Simulation summary

(100) AlMg2Pd5 surface (Pbam, #55), film 10.8 angstroms in thickness by HISS => vacuum work function 4.07 eV
glassy HfO2, scandium at the hafnium position (Sc_Hf), average over sites by r²SCAN (remark: the same calculation in HSE06 failed its lab check; a learned potential made the glass) => acceptor level (0/-) above E_v 0.40 eV
ordered Ta0.75Nb0.25 (P4/mmm, #123), neutral vacant tantalum site (Va_Ta) (next to 4 Nb and 4 Ta), 32-atom supercell, Ta-rich conditions by r²SCAN => E_form 2.69 eV
MnPd5Si (P4/mmm, #123) by GGA-PBEsol => single-crystal elastic constant C13 143.2 GPa, single-crystal elastic constant C33 258.0 GPa, single-crystal elastic constant C44 77.01 GPa, max. atomic spin moment m_s 3.776 Bohr magnetons, magnetocrystalline anisotropy energy (positive for an easy axis) -0.038 meV per atom, uniaxial magnetocrystalline anisotropy constant K_u (positive for easy axis) -0.414 MJ/m³
ScSe8Y6 (Fm-3m, #225) by r2SCAN+rVV10 => formation enthalpy -2.10 eV/atom
AlCl3 (C2/m), at 600 K by r2SCAN+rVV10 => phononic part of the thermal conductivity for heat flow along the crystallographic a axis 4.7 W/mK, phonon thermal conductivity along b 4.7 W/mK, lattice thermal conductivity along the c axis 1.1 W/mK
thorium ditelluride (ThTe2) (P4/nmm, #129) by r2SCAN+rVV10 => calculated density 8.35 g/cc, energy above the lowest-energy combination of other phases 118 meV per atom, cohesive energy of the solid 5.09 eV/atom
O8Sc4Ti (C2/m, #12), (010)-plane biaxial strain: +1.5%, cell clamped out of plane by DD-r2SCANH => computed band gap 5.21 eV